First-principles data

Calculations on HfGe2F8 in C2/m with r²SCAN+rVV10 and r²SCAN yield an electron Frohlich coupling of 7.90 and a mean longitudinal polar phonon of 43 meV. Calculations on a rhombohedral Ga7Te10(01-12)/brownmillerite Ca2Al2O5(010) junction with r²SCAN+rVV10 yield a work of separation of 0.793 J/m², a shortest distance across of 1.86 Å and an interface dipole of 0.961 eV.